Calculated properties

Crystal; Space group; Functional; Result
Ba8PdAg2Au; P2/m; DFT-r2SCAN; "elastic constant C11 22.1 GPa; elastic constant C12 8.9 GPa; elastic constant C13 11.5 GPa; elastic constant C22 22.7 GPa; elastic constant C23 13.1 GPa; elastic constant C33 23.8 GPa"
AgGaTe2; P21/c; r²SCAN+rVV10; elastic constant C46 -2.4 GPa
Zr2TiPt; P4/mmm; DFT-r2SCAN; "elastic constant C11 170 GPa; elastic constant C12 119 GPa; elastic constant C13 102 GPa; elastic constant C33 185 GPa; elastic constant C44 45.3 GPa; elastic constant C66 50.2 GPa"
Zn2P2O7; P-1; DFT-r2SCAN; "elastic constant C11 171 GPa; elastic constant C12 122 GPa; elastic constant C13 59.9 GPa; elastic constant C22 226 GPa; elastic constant C23 104 GPa; elastic constant C33 120 GPa"